Calculated properties

According to r2SCAN meta-GGA, Au2MgPd3 (space group Cmmm) has an electronic density of states N(EF) with SO coupling of 0.32 per eV per atom.
According to r2SCAN+rVV10, Cs2LaO4Tl (space group I-4) has an energy above the hull (EAH) of 82 meV/atom, a cohesive energy of 4.38 eV atom⁻¹, a volumetric mass density of 6.07 g cm⁻³ and a SOC-corrected formation energy of -1.930 eV atom⁻¹.
According to r2SCAN meta-GGA, BBa2Pt6Zn (space group R-3m) has a D(EF) of 0.37 per eV per atom.
According to DFT (PBEsol), a Cl substitutional on O (4-fold site) in Na2O6SiTe (space group R3) (sublattice concentration 1/24) has a total spin magnetic moment of the cell of 1 μ_B and a maximum local spin moment of 0.145 μ_B.
At the r2SCAN+rVV10 level, C4H8N2O2S (space group P-1) shows a hole effective mass at 9° from [011] of 6.0 mₑ, a hole effective mass at 23° from [110] of 11 mₑ and a hole effective mass at 16° from [1−11] of 17 mₑ.
At the HSE06 hybrid DFT level, interstitial Te in Ga2Te3 (space group Cc) shows a transition level ε(+2/0) measured from the VBM of 0.15 eV and a transition level ε(+2/0) measured down from the CBM of 1.20 eV.
According to r2SCAN meta-GGA, GeInMg2 (space group P21/m) (remark: metallic, and in good metals electrons carry most of the heat) has a K/μ of 2.27, a longitudinal sound velocity of 4.21 km/s, a transverse sound velocity of 2.22 km/s, an average elastic wave velocity vm of 2.48 km/s, a θD of 266 K and an amorphous limit of the lattice thermal conductivity of 0.62 W/m·K.
According to r2SCAN meta-GGA, NbMoFe4 (space group F-43m) has a net magnetization of 1.64 μB per atom.
At the r2SCAN+rVV10 level, MoNb3S7Se (space group R3m) shows a saturation magnetization of 0.12 T and a spin polarisation P(EF) of -75 %.
At the r2SCAN meta-GGA level, NbAu4 (space group I4/mmm) shows a volume of 17.5 Å3/atom.
At the r2SCAN+U level, Cu2NiSnO4 (space group P2/m) shows an average Cu vibrational frequency ωav of 160 1/cm, an average Ni vibrational frequency ωav of 226 1/cm, an average Sn vibrational frequency ωav of 210 1/cm and an average O vibrational frequency ωav of 479 1/cm.
According to PBEsol+DMFT, Co2Cu5Ni5 (space group C2/m) has a highest long-lived on-site d-electron moment in the paramagnetic (PM) phase of 1.296 μ_B, a largest instantaneous d-electron local moment of 1.736 μ_B and a quasiparticle mass enhancement of 2.977.
At the HSE06 hybrid DFT level, dolomite-type MgCd(CO3)2 (space group R-3) shows a calculated band gap Eg of 5.69 eV.
According to HSE06 hybrid DFT, RbMnInCl4 (space group P21/m) has a calculated band gap Eg of 3.46 eV.
According to r2SCAN meta-GGA, Cr2NiRu (space group I4/mmm) has a dNN(Cr–Ni) of 2.59 Å and a dNN(Cr–Ru) of 2.59 Å.
At the r2SCAN meta-GGA level, HfPt9Sn2 (space group P4/mmm) shows a D(EF) of 0.27 per eV per atom.